DFT results

We ran r2SCAN on strontium acetylide (SrC₂) (C2/m, monoclinic) and found that its cell volume is 232.2 Å³, its number of atoms in the cell is 12 and its volume per atom is 19.35 Å³.